Computed values

| Formula | Symmetry | Functional | Remark | Result |
|---|---|---|---|---|
| hexagonal Cs2SnPCl | No. 187 | DFT (r2SCAN) | - | cell volume (Z = 1) 210.3 Å³ |
| La2N | R-3m | DFT-PBEsol | - | cell volume (hexagonal axes, Z = 3) 227.8 Å³ |
| Zr3HfO8 | P4/mmm | r²SCAN+SOC | - | cell volume 131.2 Å³; number of formula units Z 1 |
| hexagonal tantalum carbide (TaC) | No. 194 | DFT-PBEsol | - | cell volume 51.63 Å³; number of atoms in the cell 4; volume per atom 12.91 Å³ |
| tetragonal Mg2Mn2Ti | No. 139 | DFT-PBEsol | doubtful | cell volume 157.3 Å³; number of formula units Z 2 |
| tetragonal TiCr2In | No. 131 | DFT (r2SCAN) | - | cell volume (8 atoms) 136.7 Å³; volume per atom 17.09 Å³ |
| YSc2Au3 | P4/mmm | PET-OMat-S (machine-learned potential) | - | cell volume (Z = 1) 125.3 Å³ |
| cubic Ca2BiTaO6 | No. 225 | MACE-MPA-0 (machine-learned potential) | - | cell volume 627.5 Å³; number of formula units Z 4 |